crystal & symmetry & functional & B0 [GPa] \\
\hline
InZrN2 & P4/mmm, tetragonal & PET-OMAD-S (machine-learned potential) & 193 \\